{"compound": "rhombohedral Ba₄NpPu₃O₁₂", "space_group": "R3̄, #148", "method": "r2SCAN+U", "Ba 5p orbital occupancy per atom": 5.9, "occupied Ba 5p band centre relative to the VBM [eV]": -12.47, "Np 6d orbital occupancy per atom": 1.5, "occupied Np 6d band centre relative to the VBM [eV]": -3.82, "Np 5f orbital occupancy per atom": 3.8, "occupied Np 5f band centre relative to the VBM [eV]": -0.78}
{"compound": "orthorhombic Mg₂Ni₇P₄", "space_group": "Pmn2₁, #31", "method": "r²SCAN", "Ni 3d orbital occupancy per atom": 8.9, "Ni 3d-band center vs. E_F (occupied states) [eV]": -2.57, "P 3p orbital occupancy per atom": 4.1, "P 3p-band center vs. E_F (occupied states) [eV]": -5.35}
{"compound": "orthorhombic LaRu₂PN", "space_group": "Cmcm, #63", "method": "r²SCAN", "P 3p orbital occupancy per atom": 3.4, "P 3p-band center vs. E_F (occupied states) [eV]": -5.14, "N 2p orbital occupancy per atom": 3.8, "N 2p-band center vs. E_F (occupied states) [eV]": -5.15}
{"compound": "monoclinic CuZn₄", "space_group": "Cm, #8", "method": "r²SCAN", "Cu 3d orbital occupancy per atom": 9.8, "Cu 3d-band center vs. E_F (occupied states) [eV]": -3.39, "Zn 3d orbital occupancy per atom": 10, "Zn 3d-band center vs. E_F (occupied states) [eV]": -7.70}